Calculated properties

- CaPaCl6 [R-3, rhombohedral]: r2SCAN+rVV10 magnetic polarization J 0.051 T
- BaNbAs2 [P6_3/mmc, hexagonal]: HSE06 (remark: doubtful: it includes the strain energy of another functional's geometry) heat of formation -0.82 eV per atom
- VMoSe3Te [P3m1, trigonal]: r2SCAN+rVV10 density 6.497 g/cc, average nearest-neighbour interatomic distance 2.548 angstrom, lattice parameter a 3.388 angstrom, unit cell dimension c 13.15 angstrom, ⟨d_NN⟩ (V site, 6-fold coordination) 2.506 angstrom
- LiAgH2F8 [P-1]: r2SCAN+rVV10 principal component of the electric field gradient at the hydrogen site 4.06 ×10²¹ V/m², electric field gradient asymmetry η at the hydrogen nucleus 0.02, modulus of the hydrogen nuclear quadrupole coupling e²Qq/h 0.281 MHz, highest pure quadrupole resonance frequency of hydrogen 0.212 MHz
- Zr3CoBi [P21/m]: r2SCAN G 43.8 GPa, Young's modulus (Y) 115 GPa, Poisson's ratio (μ) 0.31, density 8.47 g/cc, K 102 GPa, universal elastic anisotropy index 0.55
- La8Ir3AuTe4 [R-3m, rhombohedral]: r2SCAN+rVV10 unscreened intraband plasma energy 2.65 eV, minimum unscreened plasma energy over polarizations 2.59 eV, energy of the lowest plasmon mode 12.70 eV, absorptance averaged over the solar spectrum in the opaque limit 61 %, VLT (10 nm film) 46 %, hyperbolic bandwidth 0.00 eV
- Cd4TeSe2S [I-42m, tetragonal], Te-site vacancy: HSE06 (remark: further charges may be stable) (2+/0) defect level above the top of the valence band 1.23 eV, (2+/0) defect level below the bottom of the conduction band 0.32 eV
- Mg6Ir5In [Cmmm, orthorhombic]: r2SCAN average Bader charge of Mg 1.61 e, average Bader charge of Ir -1.88 e, average Bader charge of In -0.27 e
- chalcopyrite InGaAs2, conduction-band electrons: HSE06 with spin–orbit coupling Seebeck coefficient α for a doping density of 1e+18/cm³ at 600 K -211 μV/K, Seebeck coefficient α for a doping density of 1e+19/cm³ at 600 K -77 μV/K
- NaNbO3 [R-3c]: B3LYP heat of formation -2.76 eV per atom; vs observed: NaNbO3 (orthorhombic, Pbcm): formation enthalpy = -2.668 eV/atom (298 K)
- α-gallium(III) oxide(0001) surface, film 9.0 angstroms in thickness: r2SCAN surface EA 3.53 eV; vs observed: Ga2O3 (C2/m): surface electron affinity = 4 eV
- PtGeS4 [C2/m]: r2SCAN+rVV10 average volume per atom 19.5 Å^3/atom
- Y3Si6N11 [P4bm, tetragonal], p-type carriers: r2SCAN with spin–orbit coupling Seebeck coefficient α for a doping density of 1e+18/cm³ at 300 K 574 μV/K, Seebeck coefficient α for a doping density of 1e+19/cm³ at 300 K 378 μV/K, Seebeck coefficient α for a doping density of 1e+20/cm³ at 300 K 191 μV/K, Seebeck coefficient α for a doping density of 1e+21/cm³ at 300 K 52 μV/K
- MnNi4 [Cmmm, orthorhombic]: r2SCAN α_V/3 at 300 K (r2SCAN, full QHA) 12.0 ppm/°C, fraction of the positive contribution to thermal expansion canceled by modes with negative Grüneisen parameters at 300 K (r2SCAN) 0.00 %
- Ba6Y2Al4O15 [P2/c, monoclinic]: G0W0@r2SCAN computed difference between the direct and fundamental G0W0 band gaps without excitonic effects 0.00 eV
- Sr4Ni3O9 [P321, trigonal]: r2SCAN+U onset of opposite-spin states below the top of the valence band 0.00 eV, spin splitting between the conduction band edges 0.00 eV
- Sr6N3BrF2 [P-3m1, trigonal]: r2SCAN average volume per atom 20.6 Å^3/atom
- Bi4O2(SO4)S3 [P-1]: r2SCAN+rVV10 density 7.03 g/cc, E_hull (compound itself excluded from the hull) 42 meV/atom, E_coh 3.94 eV per atom
- ZnCrO(AsO4) [Pnma]: r2SCAN+U average Bader charge of Zn 1.37 e, average Bader charge of Cr 1.91 e, average Bader charge of As 2.86 e, average Bader charge of O -1.23 e
- LaY3Sc4O12 [Pm, monoclinic]: HSE06, of the electrons alone, at long wavelengths optical anisotropy Δn 0.047, index of refraction 2.032
- BaPd5Au7 [Imm2, orthorhombic]: r2SCAN real permittivity ε′ at 633 nm -4.4, ε_2 at 633 nm 14
- SbSiTe4 [P-1]: r2SCAN+rVV10 density 5.36 g/cc, E_hull (compound itself excluded from the hull) 75 meV/atom, E_coh 2.98 eV per atom
- Mg14NiZn [Amm2, orthorhombic]: r2SCAN interband ε_2 at 3 eV 3.8, interband ε_2 at 5 eV 0.87
- NaSrScF6 [P312]: SCAN computed band gap 7.79 eV